We ran DFT-PBEsol on Nb6AlSiC4 (P-6m2) and found that its conventional cell volume is 155.6 Å³ and its number of formula units Z is 1.
When Zn2LaBiO6 (R-3) is calculated with DFT-PBEsol, the conventional cell volume (hexagonal axes) is 425.1 Å³, the number of formula units Z is 3 and the volume per atom is 14.17 Å³.
When PtAg₈ (I4/mmm) is calculated with DFT-PBEsol, the conventional cell volume is 295.1 Å³, the number of atoms in the cell is 18 and the volume per atom is 16.39 Å³.
We ran BEEF-vdW on Cs2CaCd2Te4 (C2/m) and found that its conventional cell volume is 732.9 Å³ and its number of atoms in the cell is 18.